DFT results

Fe2Pd3Au3 [Pmmm] by r2SCAN → plasma energy 3.04 eV, vF,rms 3.86 ×10⁵ m/s, resistivity–mean free path product (ρλ) 22.9 ×10⁻¹⁶ Ω m², smallest principal plasma frequency 2.15 eV, ωp,max 3.50 eV, product of resistivity and electron mean free path along the most favourable axis 16.8 ×10⁻¹⁶ Ω m²
CaPd6Au6 [Immm] by r2SCAN → plasma energy 4.61 eV, vF,rms 5.64 ×10⁵ m/s, resistivity–mean free path product (ρλ) 14.4 ×10⁻¹⁶ Ω m², smallest principal plasma frequency 4.48 eV, ωp,max 4.70 eV, product of resistivity and electron mean free path along the most favourable axis 13.1 ×10⁻¹⁶ Ω m²
Y5NiPb3 [P63/mcm] by r2SCAN → plasma energy 2.08 eV, vF,rms 2.31 ×10⁵ m/s, resistivity–mean free path product (ρλ) 29.6 ×10⁻¹⁶ Ω m², smallest principal plasma frequency 1.62 eV, ωp,max 2.77 eV, product of resistivity and electron mean free path along the most favourable axis 19.2 ×10⁻¹⁶ Ω m²
NiIr3 [P4/mmm] by r2SCAN → plasma energy 7.45 eV, vF,rms 5.47 ×10⁵ m/s, resistivity–mean free path product (ρλ) 5.23 ×10⁻¹⁶ Ω m², smallest principal plasma frequency 6.91 eV, ωp,max 7.71 eV, product of resistivity and electron mean free path along the most favourable axis 4.94 ×10⁻¹⁶ Ω m²
Ba5Ga2Al3Sn [P-6m2] by r2SCAN → plasma energy 2.10 eV, vF,rms 5.01 ×10⁵ m/s, resistivity–mean free path product (ρλ) 58.9 ×10⁻¹⁶ Ω m², smallest principal plasma frequency 1.65 eV, ωp,max 2.30 eV, product of resistivity and electron mean free path along the most favourable axis 50.9 ×10⁻¹⁶ Ω m²
FePt4 [I4/m] by r2SCAN → plasma energy 4.56 eV, vF,rms 3.41 ×10⁵ m/s, resistivity–mean free path product (ρλ) 10.1 ×10⁻¹⁶ Ω m², smallest principal plasma frequency 4.45 eV, ωp,max 4.62 eV, product of resistivity and electron mean free path along the most favourable axis 9.74 ×10⁻¹⁶ Ω m²
Pd8AlGe2 [Immm] by r2SCAN → plasma energy 4.64 eV, vF,rms 6.50 ×10⁵ m/s, resistivity–mean free path product (ρλ) 15.9 ×10⁻¹⁶ Ω m², smallest principal plasma frequency 4.25 eV, ωp,max 5.20 eV, product of resistivity and electron mean free path along the most favourable axis 13.1 ×10⁻¹⁶ Ω m²
La5Au4Ga [P4/mmm] by r2SCAN → plasma energy 4.02 eV, vF,rms 4.98 ×10⁵ m/s, resistivity–mean free path product (ρλ) 16.6 ×10⁻¹⁶ Ω m², smallest principal plasma frequency 3.35 eV, ωp,max 4.31 eV, product of resistivity and electron mean free path along the most favourable axis 15.0 ×10⁻¹⁶ Ω m²
Ba2Ag5Zn5 [Pmmm] by r2SCAN → plasma energy 5.10 eV, vF,rms 6.95 ×10⁵ m/s, resistivity–mean free path product (ρλ) 14.6 ×10⁻¹⁶ Ω m², smallest principal plasma frequency 3.91 eV, ωp,max 6.38 eV, product of resistivity and electron mean free path along the most favourable axis 10.3 ×10⁻¹⁶ Ω m²
La2AsTe [R-3m] by r2SCAN+rVV10 → plasma energy 3.58 eV, vF,rms 5.86 ×10⁵ m/s, resistivity–mean free path product (ρλ) 23.4 ×10⁻¹⁶ Ω m², smallest principal plasma frequency 3.23 eV, ωp,max 3.74 eV, product of resistivity and electron mean free path along the most favourable axis 21.7 ×10⁻¹⁶ Ω m²
Y2Zn5In [Cmcm] by r2SCAN → plasma energy 3.22 eV, vF,rms 3.98 ×10⁵ m/s, resistivity–mean free path product (ρλ) 20.8 ×10⁻¹⁶ Ω m², smallest principal plasma frequency 2.41 eV, ωp,max 3.99 eV, product of resistivity and electron mean free path along the most favourable axis 14.0 ×10⁻¹⁶ Ω m²
Y2RhAuIn4 [Amm2] by r2SCAN → plasma energy 3.59 eV, vF,rms 5.47 ×10⁵ m/s, resistivity–mean free path product (ρλ) 22.3 ×10⁻¹⁶ Ω m², smallest principal plasma frequency 2.66 eV, ωp,max 4.41 eV, product of resistivity and electron mean free path along the most favourable axis 15.0 ×10⁻¹⁶ Ω m²
La2AgAl3 [P63/mmc] by r2SCAN → plasma energy 3.39 eV, vF,rms 4.41 ×10⁵ m/s, resistivity–mean free path product (ρλ) 20.6 ×10⁻¹⁶ Ω m², smallest principal plasma frequency 3.17 eV, ωp,max 3.78 eV, product of resistivity and electron mean free path along the most favourable axis 16.2 ×10⁻¹⁶ Ω m²
ScCoNiAl [F-43m] by r2SCAN → plasma energy 4.04 eV, vF,rms 4.70 ×10⁵ m/s, resistivity–mean free path product (ρλ) 15.2 ×10⁻¹⁶ Ω m²
LaAuIn2 [I4/mmm] by r2SCAN → plasma energy 4.43 eV, vF,rms 6.60 ×10⁵ m/s, resistivity–mean free path product (ρλ) 17.9 ×10⁻¹⁶ Ω m², smallest principal plasma frequency 3.74 eV, ωp,max 4.74 eV, product of resistivity and electron mean free path along the most favourable axis 15.8 ×10⁻¹⁶ Ω m²
VMnNi6 [P4/mmm] by r2SCAN → plasma energy 3.00 eV, vF,rms 2.52 ×10⁵ m/s, resistivity–mean free path product (ρλ) 17.5 ×10⁻¹⁶ Ω m², smallest principal plasma frequency 2.37 eV, ωp,max 3.27 eV, product of resistivity and electron mean free path along the most favourable axis 15.4 ×10⁻¹⁶ Ω m²
CaIn2Ga [I4/mmm] by r2SCAN → plasma energy 6.24 eV, vF,rms 9.01 ×10⁵ m/s, resistivity–mean free path product (ρλ) 12.3 ×10⁻¹⁶ Ω m², smallest principal plasma frequency 5.27 eV, ωp,max 6.67 eV, product of resistivity and electron mean free path along the most favourable axis 11.3 ×10⁻¹⁶ Ω m²
Ba2In4GaGe3 [P-4m2] by r2SCAN → plasma energy 4.62 eV, vF,rms 9.02 ×10⁵ m/s, resistivity–mean free path product (ρλ) 22.4 ×10⁻¹⁶ Ω m², smallest principal plasma frequency 0.85 eV, ωp,max 5.63 eV, product of resistivity and electron mean free path along the most favourable axis 15.2 ×10⁻¹⁶ Ω m²
Yb3H8 [P-31m] by r2SCAN → plasma energy 0.36 eV, vF,rms 0.18 ×10⁵ m/s, resistivity–mean free path product (ρλ) 89.0 ×10⁻¹⁶ Ω m², smallest principal plasma frequency 0.30 eV, ωp,max 0.39 eV, product of resistivity and electron mean free path along the most favourable axis 85.2 ×10⁻¹⁶ Ω m²
SrIr2Zn3 [Cmcm] by r2SCAN → plasma energy 3.26 eV, vF,rms 3.78 ×10⁵ m/s, resistivity–mean free path product (ρλ) 20.0 ×10⁻¹⁶ Ω m², smallest principal plasma frequency 2.24 eV, ωp,max 4.06 eV, product of resistivity and electron mean free path along the most favourable axis 14.5 ×10⁻¹⁶ Ω m²
ZrPdAs [Pmmn] by r2SCAN → plasma energy 1.75 eV, vF,rms 2.38 ×10⁵ m/s, resistivity–mean free path product (ρλ) 42.3 ×10⁻¹⁶ Ω m², smallest principal plasma frequency 1.43 eV, ωp,max 2.18 eV, product of resistivity and electron mean free path along the most favourable axis 29.8 ×10⁻¹⁶ Ω m²
Ni2IrGa [P4/mmm] by r2SCAN → plasma energy 5.20 eV, vF,rms 4.32 ×10⁵ m/s, resistivity–mean free path product (ρλ) 8.56 ×10⁻¹⁶ Ω m², smallest principal plasma frequency 5.12 eV, ωp,max 5.24 eV, product of resistivity and electron mean free path along the most favourable axis 8.55 ×10⁻¹⁶ Ω m²
Cu2Au6Al [C2/m] by r2SCAN → plasma energy 6.96 eV, vF,rms 10.4 ×10⁵ m/s, resistivity–mean free path product (ρλ) 11.1 ×10⁻¹⁶ Ω m², smallest principal plasma frequency 5.86 eV, ωp,max 7.68 eV, product of resistivity and electron mean free path along the most favourable axis 9.34 ×10⁻¹⁶ Ω m²
La2Ni3PdSn4 [P-4m2] by r2SCAN → plasma energy 4.28 eV, vF,rms 4.95 ×10⁵ m/s, resistivity–mean free path product (ρλ) 13.8 ×10⁻¹⁶ Ω m², smallest principal plasma frequency 3.69 eV, ωp,max 4.54 eV, product of resistivity and electron mean free path along the most favourable axis 12.2 ×10⁻¹⁶ Ω m²
NiRhPt2 [Cmmm] by r2SCAN → plasma energy 7.28 eV, vF,rms 5.61 ×10⁵ m/s, resistivity–mean free path product (ρλ) 5.67 ×10⁻¹⁶ Ω m², smallest principal plasma frequency 6.67 eV, ωp,max 7.93 eV, product of resistivity and electron mean free path along the most favourable axis 4.92 ×10⁻¹⁶ Ω m²
V3FeGa2 [Cmmm] by r2SCAN → plasma energy 1.98 eV, vF,rms 2.29 ×10⁵ m/s, resistivity–mean free path product (ρλ) 30.5 ×10⁻¹⁶ Ω m², smallest principal plasma frequency 1.77 eV, ωp,max 2.14 eV, product of resistivity and electron mean free path along the most favourable axis 26.8 ×10⁻¹⁶ Ω m²
BaCa2Ga4 [Immm] by r2SCAN → plasma energy 2.96 eV, vF,rms 3.88 ×10⁵ m/s, resistivity–mean free path product (ρλ) 23.1 ×10⁻¹⁶ Ω m², smallest principal plasma frequency 2.49 eV, ωp,max 3.58 eV, product of resistivity and electron mean free path along the most favourable axis 15.9 ×10⁻¹⁶ Ω m²
Pd7InSi2 [I4/mmm] by r2SCAN → plasma energy 4.79 eV, vF,rms 6.69 ×10⁵ m/s, resistivity–mean free path product (ρλ) 15.5 ×10⁻¹⁶ Ω m², smallest principal plasma frequency 4.62 eV, ωp,max 5.12 eV, product of resistivity and electron mean free path along the most favourable axis 13.2 ×10⁻¹⁶ Ω m²
La3Y2Mg [P4/mmm] by r2SCAN → plasma energy 2.70 eV, vF,rms 3.49 ×10⁵ m/s, resistivity–mean free path product (ρλ) 24.6 ×10⁻¹⁶ Ω m², smallest principal plasma frequency 1.39 eV, ωp,max 3.16 eV, product of resistivity and electron mean free path along the most favourable axis 18.6 ×10⁻¹⁶ Ω m²
MgHfRuIr [F-43m] by r2SCAN → plasma energy 5.86 eV, vF,rms 6.02 ×10⁵ m/s, resistivity–mean free path product (ρλ) 9.09 ×10⁻¹⁶ Ω m²
Y2RuAuC [P4/mmm] by r2SCAN → plasma energy 4.93 eV, vF,rms 6.40 ×10⁵ m/s, resistivity–mean free path product (ρλ) 13.5 ×10⁻¹⁶ Ω m², smallest principal plasma frequency 4.09 eV, ωp,max 6.29 eV, product of resistivity and electron mean free path along the most favourable axis 8.57 ×10⁻¹⁶ Ω m²
NbMn2Pt3 [P4/mmm] by r2SCAN → plasma energy 3.51 eV, vF,rms 5.34 ×10⁵ m/s, resistivity–mean free path product (ρλ) 24.2 ×10⁻¹⁶ Ω m², smallest principal plasma frequency 2.44 eV, ωp,max 3.93 eV, product of resistivity and electron mean free path along the most favourable axis 20.2 ×10⁻¹⁶ Ω m²